First-principles data

At the r2SCAN meta-GGA level, CaAs2P (space group P-1, no. 2) shows a unit cell volume of 179.4 Å³ and a number of formula units Z of 2.

According to DFT (PBEsol), CuCd(SeO3)2 (space group P21/c) has a unit cell volume (Z = 4) of 566.4 Å³.

At the DFT (PBEsol) level, BaAg2SiSe2Te2 (space group Fmm2, no. 42) shows a unit cell volume (Z = 4) of 893.3 Å³.

According to WC, CaZnGe2O6 (space group R-3, no. 148) has a unit cell volume (hexagonal axes, Z = 3) of 377.9 Å³.